W3NbC4 [Cmm2]
functional: DFT (r2SCAN)
volume of the conventional unit cell (16 atoms): 170.9 Å³

rhombohedral CdAlPTe [R3m]
functional: HSE12
unit cell volume (hexagonal axes): 317.5 Å³
number of atoms in the cell: 12

Sc2CuS [Cmcm]
functional: r2SCAN+D3(BJ)-ATM
conventional cell volume: 280.0 Å³
number of atoms in the cell: 16

orthorhombic BaTiO₃ [Amm2]
functional: DFT (r2SCAN)
cell volume: 131.4 Å³
number of atoms in the cell: 10

orthorhombic Sc₈AsP₅S₂ [Immm]
functional: DFT (PBEsol)
unit-cell volume (32 atoms): 577.4 Å³

cubic Sc₂H [Pn-3m]
functional: DFT (PBE)
volume of the conventional unit cell: 103.1 Å³
number of atoms in the cell: 6

hexagonal Ti₆HfAl [P-6m2]
functional: PET-OMAD-S (machine-learned potential)
unit cell volume (Z = 1): 136.7 Å³

tetragonal BaCu₃Ga₄ [P4/mmm]
functional: RPBE
unit cell volume: 162.6 Å³
number of formula units Z: 1
volume per atom: 20.32 Å³

tetragonal SrTi₂HfO₆ [P4/mmm]
functional: SevenNet-0 (machine-learned potential)
volume of the conventional unit cell: 118.3 Å³
number of atoms in the cell: 10

rock-salt ScS [Fm-3m]
functional: DFT (r2SCAN)
conventional cell volume: 141.5 Å³
number of formula units Z: 4

tetragonal CrFe₅Al₂ [I4/mmm]
functional: DFT (r2SCAN)
remark: doubtful: it relaxed to a cell whose proportions differ from the given one's by over 8%
cell volume: 196.3 Å³
number of atoms in the cell: 16

monoclinic Y₂MgO₄ [P2₁/c]
functional: DFT (r2SCAN)
unit cell volume: 365.4 Å³
number of formula units Z: 4

cubic WReRuGa [F-43m]
functional: DFT (PBE)
unit cell volume: 237.0 Å³
number of atoms in the cell: 16
volume per atom: 14.81 Å³

La2GeBr2 [R-3m]
functional: r2SCAN+D4
conventional cell volume (hexagonal axes): 510.0 Å³
number of atoms in the cell: 15
volume per atom: 34.00 Å³

rhombohedral InSiS₃ [R-3]
functional: r2SCAN+rVV10
unit cell volume (hexagonal axes, 30 atoms): 652.2 Å³
volume per atom: 21.74 Å³

B2NP [P-4m2]
functional: DFT (PBE)
volume of the conventional unit cell: 35.05 Å³
number of formula units Z: 1

orthorhombic Co₂NiPt₂CuAl₆ [Pmm2]
functional: PET-OMat-S (machine-learned potential)
cell volume (12 atoms): 156.9 Å³

cubic Pb₂TiSnO₆ [Fm-3m]
functional: MACE-MPA-0 (machine-learned potential)
volume of the conventional unit cell (Z = 4): 530.6 Å³
volume per atom: 13.27 Å³

hcp Mg [P63/mmc]
functional: PET-MAD-S 1.6 (machine-learned potential)
unit cell volume (2 atoms): 45.53 Å³
volume per atom: 22.77 Å³

NbFeSb [F-43m]
functional: DFT (r2SCAN)
unit cell volume (Z = 4): 207.9 Å³

monoclinic MgPb₂SnS₄ [C2/m]
functional: MACE-MPA-0 (machine-learned potential)
unit cell volume: 389.2 Å³
number of formula units Z: 2
volume per atom: 24.33 Å³

monoclinic ordered Sr₀.₅Ca₀.₅Sn₀.₅Ge₀.₅Se₂ [P2/m]
functional: PET-OMAD-S (machine-learned potential)
cell volume: 210.4 Å³
number of atoms in the cell: 8

rhombohedral MgMnAu₃Sn [R3m]
functional: hybrid DFT (HSE06)
remark: not the ground state
cell volume V (hexagonal axes, 18 atoms): 356.7 Å³
volume per atom: 19.82 Å³

triclinic Ni₆AgCu [P-1]
functional: EAM (force field)
cell volume V (8 atoms): 95.78 Å³

monoclinic SbSe₂ [C2/m]
functional: optB86b-vdW
volume of the conventional unit cell: 649.0 Å³
number of atoms in the cell: 24

NiAs-type CrSb [P63/mmc]
functional: DFT (PBEsol)
volume of the unit cell: 77.26 Å³
number of atoms in the cell: 4

tetragonal Rb₃TlF₆ [I4/mmm]
functional: PBE0
cell volume V: 469.8 Å³
number of formula units Z: 2

Ta2Nb5 [I4/mmm]
functional: MACE-MPA-0 (machine-learned potential)
conventional cell volume (Z = 2): 256.3 Å³
volume per atom: 18.31 Å³

tetragonal MgPtAl [P4/nmm]
functional: DFT (r2SCAN)
cell volume (Z = 2): 104.6 Å³

tetragonal LaY₁₄Sc [P4/mmm]
functional: DFT (r2SCAN)
unit cell volume (Z = 1): 532.3 Å³

monoclinic LaLuTa₂S₈ [Cm]
functional: r2SCAN+rVV10
cell volume: 556.1 Å³
number of atoms in the cell: 24

triclinic YSn₂TaN₄ [P1]
functional: r2SCAN+rVV10
conventional cell volume: 1395 Å³
number of atoms in the cell: 80
volume per atom: 17.44 Å³